DFT results

- PdCo3 (R-3m): WC magnetic moment 5.43 μB per formula unit
- TlCo2SnCl8 (R-3): r2SCAN+U+rVV10 magnetic moment 0.00 μB per formula unit
- K2MoOF5 (I4mm): r²SCAN (remark: another spin order may be lower) magnetic moment 1.00 μB per formula unit
- Cr3H3SiCO6 (P-3): r2SCAN+U+rVV10 magnetic moment 0.00 μB per formula unit
- MgGa2Te4 (I-4): r²SCAN magnetic moment 0.00 μB per formula unit
- NaCu3TiS4 (P-43m): r²SCAN magnetic moment 0.00 μB per formula unit
- ScNi2GaAl4 (I4/mmm): r²SCAN magnetic moment 0.00 μB per formula unit
- Cs7Sr4Ta6O20 (I4/mmm): r2SCAN+rVV10 (remark: the magnetic order is undecided) magnetic moment 0.78 μB per formula unit
- CuVO4 (Imma): r2SCAN+U+rVV10 magnetic moment 0.00 μB per formula unit
- Na4TeO5 (P-1): r²SCAN magnetic moment 0.00 μB per formula unit
- PbSnSeS (Pmc2_1): r2SCAN+rVV10 magnetic moment 0.00 μB per formula unit
- NbGaSb (P4/nmm): r2SCAN+rVV10 magnetic moment 0.00 μB per formula unit
- Hf4Os2Ir5Ge6 (I4/mmm): r²SCAN magnetic moment 0.00 μB per formula unit
- MnFeNi2P2 (Pmn2_1): GGA-PBEsol (remark: another spin order may be lower) magnetic moment 2.87 μB per formula unit
- Pt3PdNi4 (Pmm2): MGGAC (remark: another spin order may be lower) magnetic moment 4.86 μB per formula unit
- CuPdO2 (I4_122): r²SCAN magnetic moment 0.00 μB per formula unit